TlGd(SeO4)2 [P-3m1] by r²SCAN -> energy above the hull (EAH) 3 meV/atom, atomisation energy per atom 4.28 eV atom⁻¹, crystal density 4.79 g cm⁻³, energy of formation including the spin-orbit interaction -1.435 eV atom⁻¹
I-42d CuAlSe2(110)/F-43m ZnS(110) heterojunction by r2SCAN+rVV10 with dielectric-dependent hybrid r2SCAN band edges (remark: this method missed its lab check) -> conduction band offset of CuAlSe2 with respect to ZnS -0.05 eV
pharmacolite (CaHAsO4·2H2O), holes by r2SCAN with spin–orbit coupling (remark: The holes are so heavy that they may hop rather than move in bands, which the calculation assumes) -> absolute Seebeck coefficient S(T = 600 K) at doping level N = 1e+18 cm⁻³ 812 μV K⁻¹, absolute Seebeck coefficient S(T = 600 K) at doping level N = 1e+19 cm⁻³ 613 μV K⁻¹, absolute Seebeck coefficient S(T = 600 K) at doping level N = 1e+20 cm⁻³ 415 μV K⁻¹, absolute Seebeck coefficient S(T = 600 K) at doping level N = 1e+21 cm⁻³ 215 μV K⁻¹
AgAu3Hg4Se4 (silver gold mercury selenide) [P-1, triclinic] by HSE -> computed band gap 0.9 eV
ZrPdSb2 (zirconium palladium antimonide) [P4/nmm, tetragonal] by HSE -> computed band gap 0.0 eV
Na3LiWO5 [P-1] by r²SCAN (remark: without LO-TO splitting) -> top zone-centre optical mode 825 cm^-1
Sc-Ag-Sn compound Sc4Ag3Sn [P4/mmm, tetragonal] by r²SCAN -> ΔHf -0.4 eV atom⁻¹
Y3C4 [P4/mnc] by r²SCAN -> C–C nearest-neighbor distance 1.30 angstrom, distance between the nearest yttrium and carbon atoms 2.35 angstrom